crystal, space group, method, remark, result
SrCuSi, "I4_1md, No. 109", DFT (r2SCAN), -, conventional cell volume 265.9 Å³; number of atoms in the cell 12; volume per atom 22.16 Å³
Mg3Pd2CuIn3, "P-62m, No. 189", DFT (r2SCAN), -, conventional cell volume (Z = 1) 164.4 Å³
Al5Ga3C2O8, "P1, No. 1", DFT (PBEsol), -, conventional cell volume 233.0 Å³; number of formula units Z 1; volume per atom 12.95 Å³
Be3CdHg3S7, "R3m, No. 160", DFT (PBEsol), -, "conventional cell volume (hexagonal axes, Z = 3) 845.2 Å³"
Ni3S4 (trinickel tetrasulfide), "Fd-3m, No. 227", r²SCAN+rVV10, -, conventional cell volume (56 atoms) 825.4 Å³; volume per atom 14.74 Å³
cubic columbium carbide, -, DFT-LDA, -, conventional cell volume (8 atoms) 87.12 Å³
Zn3CdS4, P-43m, Stillinger-Weber (force field), -, conventional cell volume (8 atoms) 168.6 Å³
K3Mg2SbO6, C2/m, DFT (r2SCAN), -, conventional cell volume 312.5 Å³; number of formula units Z 2
CuAu-ordered GaAlN2, P-4m2, DFT (PBE), -, conventional cell volume 44.78 Å³; number of formula units Z 1
ordered In0.25Ga0.75Sb0.5P1.5, "P-4m2, No. 115", PET-OMAD-S (machine-learned potential), -, conventional cell volume 286.0 Å³; number of atoms in the cell 12
ordered Ge0.5Si0.5O2, "P2_1/c, No. 14", rigid-ion Morse (force field), -, conventional cell volume (12 atoms) 106.5 Å³
Li2CdSe2, "P3m1, No. 156", r²SCAN+rVV10, -, conventional cell volume 104.8 Å³; number of atoms in the cell 5
WIrGe, "F-43m, No. 216", PET-MAD-S 1.6 (machine-learned potential), -, conventional cell volume 207.7 Å³; number of atoms in the cell 12
Ta2MoB4, "Immm, No. 71", hybrid DFT (HSE06), -, conventional cell volume (14 atoms) 140.6 Å³
MgTe (magnesium telluride), "F-43m, No. 216", RPBE, -, conventional cell volume (8 atoms) 284.0 Å³
ErAl3O6, C2/c, DFT (PBE), -, conventional cell volume (40 atoms) 433.6 Å³; volume per atom 10.84 Å³
Be2(BO3)F, "Pbca, No. 61", DFT (r2SCAN), -, conventional cell volume (56 atoms) 520.2 Å³; volume per atom 9.290 Å³
Be4NiO5, "Pmn2_1, No. 31", r²SCAN+U, -, conventional cell volume 588.8 Å³; number of atoms in the cell 80
body-centered tetragonal indium metal, -, DFT (PBE), -, conventional cell volume (2 atoms) 54.86 Å³
rock-salt strontium monosulfide, "Fm-3m, No. 225", DFT (r2SCAN), -, conventional cell volume 220.8 Å³; number of formula units Z 4; volume per atom 27.61 Å³
Pt4Ni3PdAu4In4, "I4mm, No. 107", PET-OMat-S (machine-learned potential), -, conventional cell volume 525.7 Å³; number of formula units Z 2
Na2CdGeSeS3, "Cm, No. 8", DFT (PBEsol), -, conventional cell volume 344.1 Å³; number of formula units Z 2
Tb2PtNi6Sn4, R-3m, DFT (PBE), -, "conventional cell volume (hexagonal axes, 39 atoms) 698.9 Å³"
La12Mn3Al4Se28, "P1, No. 1", DFT (r2SCAN), -, conventional cell volume 1246 Å³; number of formula units Z 1
CsIBr6, "C2/m, No. 12", hybrid DFT (HSE06), doubtful: it relaxed to a cell whose proportions differ from the given one's by over 8%, conventional cell volume 715.5 Å³; number of atoms in the cell 16; volume per atom 44.72 Å³
K2NaAlH5, "C2/m, No. 12", DFT (r2SCAN), -, conventional cell volume (144 atoms) 2137 Å³
SrCd2As2O8, "R-3, No. 148", DFT (PBEsol), -, conventional cell volume (hexagonal axes) 495.2 Å³; number of atoms in the cell 39; volume per atom 12.70 Å³
HfSn3O5, C2/m, r²SCAN+rVV10, -, conventional cell volume 573.5 Å³; number of formula units Z 4
In8W7Se14S8, P-6, DFT (r2SCAN), -, conventional cell volume 970.9 Å³; number of formula units Z 1
TiIn2, "P6/mmm, No. 191", optB86b-vdW, -, conventional cell volume (3 atoms) 62.19 Å³
Zr2MoAu, "P4/mmm, No. 123", PET-OMAD-S (machine-learned potential), -, conventional cell volume (4 atoms) 74.80 Å³
Sr2CoZnO2Se2, "P3m1, No. 156", SevenNet-0 (machine-learned potential), not the ground state, conventional cell volume (8 atoms) 171.3 Å³